r2SCAN run on YAgS2 (P2/m) finished: energy separation between the two highest valence bands = 0.09 eV
r2SCAN run on WC-type VN (P-6m2) finished: net spin moment = 0.00 Bohr magnetons per atom
r2SCAN run on HgZn5Si6As12 (I-4), gap: own, wavelength: 800, thickness: 500 finished: calculated energy of the absorption threshold above the fundamental gap = 0.16 eV, calculated EP at the smallest direct gap = 5.29 eV, real part of the complex refractive index at 800 nm = 3.51, optical birefringence at 800 nm = 0.027
PBEsol+D3(BJ) run on ZnIn2SnN4 (I-4), sheared by +6.75% between the [100] and [001] axes finished: energy difference ΔE with respect to the unstrained lattice = 17.34 meV per atom, σ_shear = 5.689 GPa
r2SCAN+D4 run on Ge2TeO6(0001) surface (P31m) (remark: may be polar) finished: E_surf = 1.03 J/m²
r2SCAN run on La2ZrFe9 (R-3m) finished: bulk modulus B0 = 105 GPa
r2SCAN+rVV10 run on C7H9ClN4O (P-1) finished: formation energy relative to the convex hull = 141 meV per atom, energy of cohesion = 4.76 eV atom⁻¹, crystallographic density Dx = 1.64 g/cm^3
r2SCAN+U+rVV10 shifted to the HSE06 gap run on Rb2WI2Cl4 (I4/mmm) finished: calculated excess of the optical onset over the energy gap = 1.88 eV, direct absorption onset at α = 10 μm⁻¹ = 3.35 eV, direct-transition absorption coefficient α(589 nm) = 0.15 per μm, ideal solar cell efficiency for a 0.5 μm thick absorber with direct absorption only = 3.7 %
r2SCAN run on Cu2CdSiS2Se2 (Fmm2) finished: bulk modulus B0 = 73 GPa
r2SCAN+rVV10 run on RbAuBr2Cl2 (C2/c) (remark: without LO-TO splitting) finished: highest phonon wavenumber at q = 0 (without LO–TO splitting) = 348 cm⁻¹
r2SCAN run on ScGa (Cmcm) finished: bulk modulus B0 = 83 GPa
r2SCAN+D3(BJ) run on LiAuF4 (I4/mcm) finished: lowest Γ-point phonon frequency excluding acoustic modes (imaginary reported as negative) = -71.78 cm⁻¹, average high-frequency dielectric constant = 2.755, polarization-averaged long-wavelength refractive index = 1.660